Crystal	Space group	Theory	Remark	Result
LiErGe (lithium erbium germanide)	P-62m, No. 189	r2SCAN+SOC	The undoped crystal's own electrons and holes change the coefficient by 10 μV/K or more up to 10²⁰ per cm³ at 300 K, up to 10²⁰ at 600 K and up to 10²¹ at 900 K, and the second set's often at heavier doping and lower temperature too. Those values, of which some even have their sign reversed, hang on the overlap, and on giving electrons and holes the same relaxation time. r2SCAN can close a real gap. In the DFT code and without spin-orbit coupling, HSE06 gives these bands no gap	intrinsic thermopower at 300 K -34 μV/K; intrinsic thermopower at 600 K -30 μV/K; intrinsic thermopower at 900 K -25 μV/K
SeS	C2, No. 5	r2SCAN+SOC	-	S (undoped, highest-σ direction, 900 K) -522 μV/K; Seebeck coefficient α without doping (second most conductive axis, T = 900 K) 553 μV/K; undoped Seebeck coefficient along the third-best conducting direction at 900 K -106 μV/K
Sb2TeSe2	R3m	r2SCAN+SOC	The undoped crystal's own electrons and holes change the coefficient by 10 μV/K or more up to 10¹⁹ per cm³ at 600 K and up to 10²⁰ at 900 K, and the second set's often at heavier doping and lower temperature too. Those values hang on the gap, and on giving electrons and holes the same relaxation time. r2SCAN usually makes a gap too narrow. HSE06 gives these bands a gap of 0.32 eV	intrinsic thermopower at 900 K 50 μV/K
cinnabar-type HgO	-	r2SCAN+SOC	-	intrinsic thermopower at 900 K -420 μV/K